DFT results

Crystal & Space group & Functional & Remark & Energy of mixing from BaMg and BaCd in the Pmma structure [meV/atom] \\
\hline
Ba4CdMg3 & Im-3m & LDA & doubtful: it includes the strain energy of another functional's geometry & 4.590 \\